Computed values

Nb<sub>2</sub>FeBa<sub>3</sub>O<sub>9</sub> (C2/m) / r2SCAN+U / energy above hull: 0.0 meV/atom / density: 6.37 g/cm³
WGd<sub>2</sub>O<sub>6</sub> (P2/c) / r²SCAN / energy above hull: 0.0 meV/atom / cohesive energy: 6.92 eV/atom / density: 8.51 g/cm³ / formation energy with spin-orbit coupling: -3.241 eV/atom; vs measured: WGd2O6 (C2/c): formation enthalpy = -2824 kJ/mol